First-principles data

When rhombohedral Sc3MnSe6 in R3, No. 146 is calculated with r2SCAN, the magnetisation is 0.20 T and the spin polarisation at Fermi level is 99 %.
We ran r2SCAN on Ti2MnRh3 in P4/mmm and found that its magnetisation is 0.66 T and its spin polarisation at Fermi level is 1 %.
When monoclinic IrAg2NaCl8 in P2/m, No. 10 is calculated with r2SCAN+rVV10, the magnetisation is 0.083 T and the spin polarisation at Fermi level is -71 %.
When tetragonal Pt4Ni in I4/m, No. 87 is calculated with r2SCAN, the magnetisation is 0.40 T and the spin polarisation at Fermi level is -43 %.